DFT results

LuTeF₇ (Cmme); r2SCAN+D4; computed band gap: 5.5 eV
sodium cyanate (Cm); DD-r2SCANH; computed band gap: 8.8 eV
γ-Si3N4 (Fd-3m); GGA-PBEsol; computed band gap: 3.2 eV [experiment: band gap 5.05 eV (γ, spinel, direct)]
CuBiF₄ (R3̄m); GGA-PBE; computed band gap: 0.8 eV
Li2AlBO4 (Pmn21); r²SCAN; computed band gap: 6.1 eV
AlB₂P₃ (Imm2); GLLB-SC; computed band gap: 0.9 eV
antifluorite dipotassium sulfide; vdW-DF2; computed band gap: 2.0 eV
rock-salt sodium bromide; HSE06@PBE; computed band gap: 5.3 eV [experiment: band gap 7.5 eV (rock-salt, approximate)]